At the r²SCAN level, MoCr3 in #225 shows a unscreened plasma energy of free electrons of 3.38 eV, a lowest plasmon of 10.39 eV, a sunlight absorbed by an opaque piece of 44 %, a daylight through a 10 nm film of 9 % and a mean interband ε2 from 800 to 2500 nm of 17.
At the PET-MAD-S 1.6 (machine-learned potential) level, Cd4Sn2SeS7 in #6 shows a volume of 27.2 Å³/atom.
According to HISS, YZnSn2 in #129 has a lowest optical phonon at the zone centre (negative if imaginary) of 61.40 cm⁻¹.
According to r²SCAN, SrHg2In2 in #139 has an interband ε2 (0.5 eV) of 29, an interband ε2 (0.75 eV) of 19, an interband ε2 (1 eV) of 18, an interband ε2 (1.25 eV) of 23, an interband ε2 (1.5 eV) of 30 and an interband ε2 (2 eV) of 19.